Computed values

When Mg₃O₂S [C2/m, #12] is calculated with r2SCAN+rVV10, the unit cell volume (Z = 24) is 2030 Å³.
We ran GFN1-xTB (tight binding) on Ge₂Si [P3m1, #156] and found that its unit cell volume (6 atoms) is 141.2 Å³ and its volume per atom is 23.53 Å³.